Computed values

crystal  symmetry  theory  n-type doping limit below the CBM [eV]
K₂ZnSb(SH)S₃  P1̄  r2SCAN with HSE06 band edges  1.38